Ir2AuZn4 [Cmmm, #65] | DFT (r2SCAN) | shear modulus: 64.3 GPa | Young's modulus: 171 GPa | Poisson ratio: 0.33 | density: 13 g/cm³ | hydrostatic bulk modulus: 167 GPa | universal anisotropy index: 0.93
PtSnS [P2_13, #198] | DFT (r2SCAN) | shear modulus: 66.3 GPa | Young's modulus: 169 GPa | Poisson ratio: 0.27 | density: 9.81 g/cm³ | hydrostatic bulk modulus: 124 GPa | universal anisotropy index: 0.14; vs observed: PtSnS (orthorhombic): density = 10.06 g/cm³ (X-ray density)